| formula | space group | case | method | remark | result |
|---|---|---|---|---|---|
| YScO2 | R-3m | at 12 GPa | DFT (r2SCAN) | without LO-TO splitting | top zone-centre optical mode 698 cm^-1 |
| BaPdO3 | P6322, No. 182 | - | SG4 | - | volume 16.7 Å3/atom |
| Ni2Pd4Cu3 | C2/m | - | DFT (r2SCAN) | - | on-site magnetic moment m_Ni 0.91 Bohr magnetons |
| AgMg2InTe4 | I-42m, No. 121 | - | r2SCAN+rVV10 | - | root-mean-square displacement of tellurium along the c axis at 298 K 0.136 Å; rms displacement of Te perpendicular to c at 298 K 0.133 Å |